orthorhombic ScWMo2 (No. 44) was studied in DFT-r2SCAN, where its bare intraband plasma frequency ħω_p equals 5.24 eV, its smallest principal Drude plasma energy ħω_p equals 4.43 eV, its ħω of the lowest plasmon equals 10.49 eV, its plasmonic quality factor −ε1/ε2 at 633 nm equals 0.09, its opaque-surface solar absorptance α_sol equals 36 % and its daylight transmittance of a 10 nm film equals 15 %.